First-principles data

- Li3MgSi2 (space group R3m): DFT (r2SCAN) cell volume (hexagonal axes, 18 atoms) 309.4 Å³, volume per atom 17.19 Å³
- tetragonal Al3NiPtRu (space group P4mm): MACE-MPA-0 (machine-learned potential) unit-cell volume (6 atoms) 80.30 Å³